Simulation summary

Crystal & Symmetry & Method & Result \\
\hline
AlIn₃N₄ & Pmm2 & LDA & unit-cell volume 111.1 Å³; number of atoms in the cell 8 \\
SrO2 & Cmcm & HSE & unit-cell volume (Z = 4) 209.5 Å³; volume per atom 17.46 Å³ \\